Simulation summary

r²SCAN run on NaBiZrTiO6 (space group Cm, #8) finished: volume of the conventional unit cell (Z = 2) = 318.2 Å³, volume per atom = 15.91 Å³